Y₂Pt₄In₃Sn [#115] by DFT (r2SCAN) → cell volume 213.9 Å³, number of atoms in the cell 10, volume per atom 21.39 Å³